1. sodium peroxide (Immm, orthorhombic): r²SCAN, of the electrons alone, at long wavelengths birefringence 0.149, refractive index 1.511
2. ilmenite-type calcium stannate: r²SCAN+rVV10 computed least direct gap 4.10 eV
3. BaPb2I6 (P-62m): r²SCAN+rVV10 lowest optical vibration -51 cm⁻¹, top vibration frequency 128 cm⁻¹
4. CaTi₃Sb₄ (Fmmm, orthorhombic): DFT (PBEsol) density 6.42 g/cm³, states at Fermi level 0.38 per eV per atom